Simulation summary

At the DFT (r2SCAN) level, Ag2CdSiS2Se2 in C2 (+1.6% biaxial strain in the (001) plane, other dimensions held) shows an electron effective mass m* of 0.16 m₀.